Calculated properties

We ran r2SCAN+U on dwornikite (NiSO4·H2O) (at 300 K) and found that its frequency below which heat is carried in 100 nm grains (50%) is 87 cm-1.
When monoclinic CuBiO2 (#11) (at 300 K) is calculated with r2SCAN+rVV10, the frequency below which heat is carried in 100 nm grains (50%) is 49 cm-1 and the frequency below which heat is carried in 100 nm grains (90%) is 206 cm-1.
We ran DFT (r2SCAN) on TbBi2O4Cl (P4/mmm) (at 600 K) and found that its frequency below which heat is carried in 100 nm grains (50%) is 69 cm-1 and its frequency below which heat is carried in 100 nm grains (90%) is 342 cm-1.
We ran DFT (r2SCAN) on tetragonal Pd2La2O5 (#84) (at 300 K) and found that its frequency below which heat is carried in 100 nm grains (50%) is 75 cm-1 and its frequency below which heat is carried in 100 nm grains (90%) is 192 cm-1.
We ran DFT (r2SCAN) on tetragonal AlGaZnSe4 (#82) (at 300 K) and found that its frequency below which heat is carried in 100 nm grains (50%) is 53 cm-1 and its frequency below which heat is carried in 100 nm grains (90%) is 95 cm-1.
We ran DFT (r2SCAN) on cubic Al3K4Si3O12 (#218) (at 600 K) and found that its frequency below which heat is carried in 100 nm grains (50%) is 65 cm-1 and its frequency below which heat is carried in 100 nm grains (90%) is 486 cm-1.
We ran r2SCAN+rVV10 on monoclinic SnZnSbP (#9) (at 600 K) and found that its frequency below which heat is carried in 100 nm grains (50%) is 50 cm-1 and its frequency below which heat is carried in 100 nm grains (90%) is 110 cm-1.
We ran DFT (r2SCAN) on rhombohedral GaAlB2O6 (#148) (at 600 K) and found that its frequency below which heat is carried in 100 nm grains (50%) is 156 cm-1 and its frequency below which heat is carried in 100 nm grains (90%) is 414 cm-1.